DFT results

PBE gives β-BiF₃ a conventional cell volume of 238.1 Å³ and a number of atoms in the cell of 16.
r2SCAN gives Sr₃CaS₄ (Cmmm, #65) a volume of the unit cell (16 atoms) of 423.5 Å³.
r2SCAN gives CrAlCdS₄ (P4₁22, #91) a volume of the unit cell (Z = 4) of 544.6 Å³ and a volume per atom of 19.45 Å³.
r²SCAN+rVV10 predicts that Sn₆Mn₆Zr (P6/mmm, #191) has a cell volume V of 240.5 Å³, a number of atoms in the cell of 13 and a volume per atom of 18.50 Å³.
HSE06 gives Sc₄SrCaO₈ (P3̄1m, #162) a volume of the conventional unit cell of 229.5 Å³ and a number of formula units Z of 1.
PBEsol predicts that FeV₇ (I4/mmm, #139) has a unit cell volume (16 atoms) of 198.7 Å³.
PET-OMat-S (machine-learned potential) gives SnSi₃ (Cmcm, #63) a volume of the unit cell of 381.5 Å³ and a number of formula units Z of 4.
r2SCAN gives Sc3CoGe2 (Pnma) a cell volume V (24 atoms) of 440.2 Å³.